HSE06 hybrid DFT gives an interstitial hydrogen atom in 24R-silicon carbide (R3m) a transition level above valence band (+1/-1) of 1.88 eV and a transition level below conduction band (+1/-1) of 0.73 eV.

HSE06 hybrid DFT predicts that Pu3PaLi3S8 (R-3m) has a calculated least direct gap of 1.18 eV.